{"compound": "K₄(H₂P₂O₇)₂·H₂O", "space_group": "#15", "system": "F_O defect, crystallographic site 4e at (0, 0.5, 0.25), synthesis conditions most favoring the defect", "method": "r2SCAN with HSE06 band edges", "formation energy (charge +1, Fermi level at VBM) [eV]": -2.68, "formation energy (charge -1, Fermi level at VBM) [eV]": 6.19}
{"compound": "VOF₃", "space_group": "#14", "system": "Va_O defect, in equilibrium with the host's decomposition products", "method": "r2SCAN+rVV10 with HSE06 band edges", "remark": "further charges may be stable", "formation energy (charge +2, Fermi level at VBM) [eV]": -3.36, "formation energy (charge +1, Fermi level at VBM) [eV]": -2.10, "formation energy (charge 0, Fermi level at VBM) [eV]": 1.42}
{"compound": "ZnSnSbAs", "space_group": "#9", "system": "Va_Sn defect, under the most favorable growth conditions for the defect", "method": "r2SCAN+rVV10 with HSE06 band edges", "formation energy (charge +2, Fermi level at VBM) [eV]": 2.06, "formation energy (charge +1, Fermi level at VBM) [eV]": 1.82, "formation energy (charge 0, Fermi level at VBM) [eV]": 1.42, "formation energy (charge -1, Fermi level at VBM) [eV]": 2.47, "formation energy (charge -2, Fermi level at VBM) [eV]": 2.79, "formation energy (charge -3, Fermi level at VBM) [eV]": 3.73}
{"compound": "Ag₂SiO₃", "space_group": "#19", "system": "Agᵢ defect, in equilibrium with the host's decomposition products", "method": "r2SCAN with HSE06 band edges", "formation energy (charge +1, Fermi level at VBM) [eV]": 0.28, "formation energy (charge 0, Fermi level at VBM) [eV]": 2.21, "formation energy (charge -1, Fermi level at VBM) [eV]": 4.83}
{"compound": "LaGaTe₂", "space_group": "#11", "system": "O_Te defect, crystallographic site 2e at (0.7, 0.25, 0.42), synthesis conditions most favoring the defect", "method": "r2SCAN+rVV10 with HSE06 band edges", "remark": "further charges may be stable", "formation energy (charge +2, Fermi level at VBM) [eV]": 2.27, "formation energy (charge 0, Fermi level at VBM) [eV]": 2.06, "formation energy (charge -1, Fermi level at VBM) [eV]": 3.23, "formation energy (charge -2, Fermi level at VBM) [eV]": 4.39, "formation energy (charge -3, Fermi level at VBM) [eV]": 5.84, "formation energy (charge -4, Fermi level at VBM) [eV]": 7.36}
{"compound": "SrTiO₃", "space_group": "#99", "system": "Tiᵢ defect, under the most favorable growth conditions for the defect", "method": "r2SCAN with HSE06 band edges", "remark": "further charges may be stable; By its imaginary polar vibration the perfect crystal would distort at 0 K, and these numbers are for the undistorted form", "formation energy (charge +4, Fermi level at VBM) [eV]": -8.01, "formation energy (charge +3, Fermi level at VBM) [eV]": -5.46}
{"compound": "alpha-CuGaO₂", "system": "Si_Ga defect, under the most favorable growth conditions for the defect", "method": "r2SCAN with HSE06 band edges", "remark": "further charges may be stable", "formation energy (charge +1, Fermi level at VBM) [eV]": 0.28, "formation energy (charge 0, Fermi level at VBM) [eV]": 2.66}
{"compound": "tetragonal NaBH₄", "space_group": "#137", "system": "Ca_Na defect, in equilibrium with the host's decomposition products", "method": "r2SCAN with HSE06 band edges", "formation energy (charge +1, Fermi level at VBM) [eV]": -3.71, "formation energy (charge 0, Fermi level at VBM) [eV]": 2.74, "formation energy (charge -1, Fermi level at VBM) [eV]": 9.92}
{"compound": "K₂Te", "space_group": "#225", "system": "Br_Te defect, under the most favorable growth conditions for the defect", "method": "r2SCAN+rVV10 with HSE06 band edges", "formation energy (charge +1, Fermi level at VBM) [eV]": -1.89, "formation energy (charge 0, Fermi level at VBM) [eV]": 0.96}
{"compound": "alpha-CaSiO₃", "space_group": "#15", "system": "Hᵢ defect, under the most favorable growth conditions for the defect", "method": "r2SCAN with HSE06 band edges", "formation energy (charge +1, Fermi level at VBM) [eV]": -2.19, "formation energy (charge 0, Fermi level at VBM) [eV]": 2.99, "formation energy (charge -1, Fermi level at VBM) [eV]": 6.26}
{"compound": "ordered Hg₀.₂₅Cd₀.₇₅Te", "space_group": "#215", "system": "Cd_Hg defect, under the most favorable growth conditions for the defect", "method": "r2SCAN+rVV10 with HSE06 band edges", "formation energy (charge 0, Fermi level at VBM) [eV]": -0.01}
{"compound": "CuGaTeS", "space_group": "#9", "system": "Va_Ga defect, under the most favorable growth conditions for the defect", "method": "r2SCAN with HSE06 band edges", "formation energy (charge -3, Fermi level at VBM) [eV]": 3.95}
{"compound": "InSiTe", "space_group": "#166", "system": "F_Te defect, under the most favorable growth conditions for the defect", "method": "r2SCAN+rVV10 with HSE06 band edges", "formation energy (charge +1, Fermi level at VBM) [eV]": 0.72, "formation energy (charge -1, Fermi level at VBM) [eV]": 1.90}
{"compound": "Au₂(SeO₃)₂(SeO₄)", "space_group": "#36", "system": "F_O defect, Wyckoff position 4a at (0, 0.29, 0.81), chemical potentials set by the host's decomposition phases", "method": "r2SCAN+rVV10 with HSE06 band edges", "formation energy (charge +1, Fermi level at VBM) [eV]": -1.01, "formation energy (charge -1, Fermi level at VBM) [eV]": 3.46}
{"compound": "ZnGa₂SiAs₄", "space_group": "#121", "system": "Si_Ga defect, under the most favorable growth conditions for the defect", "method": "r2SCAN with HSE06 band edges", "formation energy (charge +1, Fermi level at VBM) [eV]": -0.33, "formation energy (charge 0, Fermi level at VBM) [eV]": 1.34, "formation energy (charge -1, Fermi level at VBM) [eV]": 3.17}
{"compound": "SrBi₆O₄(PO₄)₄", "space_group": "#2", "system": "Va_O defect, Wyckoff 2i, x = 0.32, y = 0.91, z = 0.9, growth conditions giving the defect its lowest formation energy", "method": "r2SCAN with HSE06 band edges", "remark": "further charges may be stable", "formation energy (charge +2, Fermi level at VBM) [eV]": -3.87, "formation energy (charge +1, Fermi level at VBM) [eV]": -1.13, "formation energy (charge 0, Fermi level at VBM) [eV]": 1.44}
{"compound": "Sr₃P₄", "space_group": "#43", "system": "Se_P defect, 16b position, fractional coordinates 0.09, 0.17, 0.99, optimal growth conditions for forming the defect", "method": "r2SCAN+rVV10 with HSE06 band edges", "formation energy (charge +1, Fermi level at VBM) [eV]": 0.54, "formation energy (charge 0, Fermi level at VBM) [eV]": 1.12, "formation energy (charge -1, Fermi level at VBM) [eV]": 2.11}
{"compound": "K3NbSe4", "space_group": "Pnma", "system": "Ba on K's site, site 8d at 0.06 0.55 0.29, in the growth that favours it most", "method": "r2SCAN+rVV10 with HSE06 band edges", "remark": "further charges may be stable", "formation energy (charge +1, Fermi level at VBM) [eV]": -1.15, "formation energy (charge 0, Fermi level at VBM) [eV]": 0.84}
{"compound": "ordered In₀.₅Ga₁.₅O₃", "space_group": "#8", "system": "Va_O defect, under growth conditions most conducive to the defect, on the 2a site at (0.31, 0, 0.41)", "method": "r2SCAN with HSE06 band edges", "remark": "further charges may be stable; The perfect crystal gains by a distortion that a defect or a carrier set off in another calculation, so it is probably unstable at 0 K, and these numbers are for the undistorted form", "formation energy (charge +2, Fermi level at VBM) [eV]": -4.59, "formation energy (charge 0, Fermi level at VBM) [eV]": 1.39}
{"compound": "PdTiO₄", "space_group": "#109", "system": "Va_Pd defect, in equilibrium with the host's decomposition products", "method": "r2SCAN with HSE06 band edges", "formation energy (charge +2, Fermi level at VBM) [eV]": 2.95, "formation energy (charge 0, Fermi level at VBM) [eV]": 4.51, "formation energy (charge -4, Fermi level at VBM) [eV]": 9.27}
{"compound": "cotunnite-type CaF₂", "system": "Liᵢ defect, under the most favorable growth conditions for the defect", "method": "r2SCAN with HSE06 band edges", "remark": "further charges may be stable", "formation energy (charge +1, Fermi level at VBM) [eV]": -5.84, "formation energy (charge -1, Fermi level at VBM) [eV]": 13.22}
{"compound": "hexagonal GaN", "system": "B_Ga defect, under the most favorable growth conditions for the defect", "method": "r2SCAN with HSE06 band edges", "formation energy (charge 0, Fermi level at VBM) [eV]": 1.91}
{"compound": "RTP (RbTiO(PO₄))", "system": "Cl_O defect, under growth conditions most conducive to the defect, on the 4a site at (0.22, 0.55, 0.68)", "method": "r2SCAN with HSE06 band edges", "formation energy (charge +1, Fermi level at VBM) [eV]": -2.50, "formation energy (charge 0, Fermi level at VBM) [eV]": 1.37, "formation energy (charge -1, Fermi level at VBM) [eV]": 6.94}
{"compound": "ZrMo₂O₈", "space_group": "#12", "system": "Mo_Zr defect, under the most favorable growth conditions for the defect", "method": "r2SCAN+rVV10 with HSE06 band edges", "formation energy (charge +2, Fermi level at VBM) [eV]": -4.58, "formation energy (charge +1, Fermi level at VBM) [eV]": -2.04, "formation energy (charge 0, Fermi level at VBM) [eV]": 0.87, "formation energy (charge -1, Fermi level at VBM) [eV]": 4.18, "formation energy (charge -2, Fermi level at VBM) [eV]": 9.36}